Calculated properties

| crystal | theory | remark | result |
|---|---|---|---|
| amorphous 21.2La2O3-78.8TeO2 (mol%) | r²SCAN with HSE06's shift | a learned potential made the glass | calculated Tauc optical gap 3.85 eV; n (λ = 633 nm) 2.039 |
| a-Ge37Sb24S39 | r²SCAN with HSE06's shift | a learned potential made the glass; this method failed a lab check: Tauc gap, between like materials | calculated Tauc optical gap 0.592 eV |
| amorphous 25.8La2O3-50.3SiO2-23.9ZrO2 (mol%) | r²SCAN with HSE06's shift | a learned potential made the glass | calculated Tauc optical gap 5.790 eV; n (λ = 633 nm) 1.891 |
| amorphous Si77Mg23 oxynitride with 43% N | r²SCAN with HSE06's shift | a learned potential made the glass | calculated Tauc optical gap 5.280 eV; n (λ = 633 nm) 1.772 |
| a-Si37As33Se30 | r²SCAN with HSE06's shift | a learned potential made the glass; this method failed a lab check: Tauc gap, between like materials | calculated Tauc optical gap 1.542 eV |
| amorphous 57.9HfO2-32.8SrO-9.3Sc2O3 (mol%) | r²SCAN with HSE06's shift | a learned potential made the glass | calculated Tauc optical gap 5.530 eV; n (λ = 633 nm) 1.969 |
| a-Si16As5Te56Se23 | r²SCAN with HSE06's shift | a learned potential made the glass; this method failed a lab check: Tauc gap, between like materials | calculated Tauc optical gap 0.803 eV |
| amorphous La39Si32Al29 oxynitride with 47% N | r²SCAN with HSE06's shift | a learned potential made the glass | calculated Tauc optical gap 3.953 eV; n (λ = 633 nm) 2.062 |
| amorphous 72.4Y2O3·15.5HfO2·12.1TiO2 | r²SCAN with HSE06's shift | a learned potential made the glass | calculated Tauc optical gap 4.498 eV; n (λ = 633 nm) 2.023 |
| a-Si0.95Ca0.05O0.134N1.21 | r²SCAN with HSE06's shift | a learned potential made the glass | calculated Tauc optical gap 4.514 eV; n (λ = 633 nm) 1.994 |
| a-Sb48Te35Se17 | r²SCAN with HSE06's shift | a learned potential made the glass; this method failed a lab check: Tauc gap, between like materials | calculated Tauc optical gap 0.589 eV |
| amorphous 65.6ZrO2-28.6TiO2-5.8Y2O3 (mol%) | r²SCAN with HSE06's shift | a learned potential made the glass | calculated Tauc optical gap 4.383 eV; n (λ = 633 nm) 2.224 |
| amorphous 50Al2O3·50La2O3 | r²SCAN with HSE06's shift | a learned potential made the glass | calculated Tauc optical gap 5.557 eV; n (λ = 633 nm) 1.903 |
| amorphous 51.5La2O3-34.8SiO2-13.6HfO2 (mol%) | r²SCAN with HSE06's shift | a learned potential made the glass | calculated Tauc optical gap 5.505 eV; n (λ = 633 nm) 1.944 |
| amorphous 79.6Ta2O5·14.8TiO2·5.6Ga2O3 | r²SCAN with HSE06's shift | a learned potential made the glass | calculated Tauc optical gap 4.594 eV; n (λ = 633 nm) 2.068 |
| amorphous Hf75Mg25 oxide | r²SCAN with HSE06's shift | a learned potential made the glass | calculated Tauc optical gap 5.577 eV; n (λ = 633 nm) 2.024 |
| amorphous 70SnO2-16SiO2-14ZnO (mol%) | r²SCAN with HSE06's shift | a learned potential made the glass | calculated Tauc optical gap 2.672 eV; n (λ = 633 nm) 1.969 |
| amorphous 70.5Al2O3-20Na2O-9.5SiO2 (mol%) | r²SCAN with HSE06's shift | a learned potential made the glass | calculated Tauc optical gap 5.348 eV; n (λ = 633 nm) 1.597 |